Computed values

actinium palladium phosphide AcPdP (P-6m2) by DFT-r2SCAN => Pd–P nearest-neighbor distance 2.51 angstrom, Ac–Pd nearest-neighbor distance 3.27 angstrom
palladium platinum boride Pd₂PtB (Pmmn) by DFT-r2SCAN => Pt–B nearest-neighbor distance 2.11 angstrom, Pd–B nearest-neighbor distance 2.17 angstrom